r2SCAN run on a-Zr₅₀Ti₁₉Si₃₁ (at.%) (remark: a learned potential made the glass) finished: ρ = 5.52 g cm⁻³
PBEsol run on Mo₂TcGe [P4₂/mmc] finished: mass density = 10.37 g cm⁻³, energy above the lowest-energy combination of other phases = 46 meV atom⁻¹, N(E_F) = 0.61 per eV per atom
r2SCAN run on Rb₃Au₃Zn₄ [P-3m1] finished: mass density = 6.22 g cm⁻³, atomisation energy per atom = 2.06 eV per atom, N(E_F) = 0.273 per eV per atom
r2SCAN run on Bi2O2S [C2/c] finished: mass density = 7.93 g cm⁻³
r2SCAN run on TiGeO4 [P2/c] finished: mass density = 5.272 g cm⁻³, mean NN distance = 1.878 Å, cell length a = 4.444 Å, lattice parameter b = 5.400 Å, c = 4.843 Å, conventional-cell β = 91.12 degrees
r2SCAN run on Ba₄Ce₂BiNbO₁₂ [R-3] finished: mass density = 6.65 g cm⁻³, energy above the lowest-energy combination of other phases = 27 meV atom⁻¹, atomisation energy per atom = 5.99 eV per atom
r2SCAN+rVV10 run on arsenolite (As4O6) [Fd-3m] finished: mass density = 4.03 g cm⁻³, energy above the lowest-energy combination of other phases = 8 meV atom⁻¹, atomisation energy per atom = 4.23 eV per atom; vs observed: density = 3.86 g/cm³ (cubic), cohesive energy = 4.1007 eV per atom (arsenolite, 0 K)
r2SCAN run on Sr₂La₂O₅ [Cmce] finished: mass density = 6.17 g cm⁻³, energy above the lowest-energy combination of other phases = 60 meV atom⁻¹, atomisation energy per atom = 6.16 eV per atom
r2SCAN+rVV10 run on non-crystalline Sn₁₄Ge₃₂S₅₄ (at.%) (remark: a learned potential made the glass) finished: ρ = 3.852 g cm⁻³, Young's modulus = 28.1 GPa, mean coordination number (MCN) = 2.85, mean bond length = 2.429 Å, formation energy per atom = -0.267 eV per atom
r2SCAN+rVV10 run on non-crystalline (Nb₂O₅)₀.₃₆₁(SiO₂)₀.₃₂₇(TiO₂)₀.₃₁₃ (remark: a learned potential made the glass) finished: ρ = 3.757 g cm⁻³, Young's modulus = 81.236 GPa, mean cation coordination number = 5.077, mean bond length = 1.873 Å, formation energy per atom = -2.948 eV per atom
r2SCAN run on Na2Ba2O [P63/mmc] finished: mass density = 2.69 g cm⁻³, energy above the lowest-energy combination of other phases = 81 meV atom⁻¹, atomisation energy per atom = 2.87 eV per atom, N(E_F) = 0.41 per eV per atom
r2SCAN+U run on Cu₃O₄ [P4/m] finished: mass density = 4.85 g cm⁻³, energy above the lowest-energy combination of other phases = 111 meV atom⁻¹
r2SCAN run on MgP₂ [Pna2₁] finished: mass density = 2.07 g cm⁻³, energy above the lowest-energy combination of other phases = 63 meV atom⁻¹, atomisation energy per atom = 3.31 eV per atom
r2SCAN run on CaHfO [P3m1], nonmagnetic calculation finished: mass density = 7.72 g cm⁻³, atomisation energy per atom = 5.84 eV per atom, N(E_F) = 0.25 per eV per atom
r2SCAN run on La2RhAu [P21/m] finished: mass density = 9.20 g cm⁻³, energy above the lowest-energy combination of other phases = 3 meV atom⁻¹, atomisation energy per atom = 5.02 eV per atom, N(E_F) = 0.67 per eV per atom
r2SCAN+rVV10 run on BiTi2O6 [P-1] finished: mass density = 6.03 g cm⁻³, energy above the lowest-energy combination of other phases = 16 meV atom⁻¹, atomisation energy per atom = 5.92 eV per atom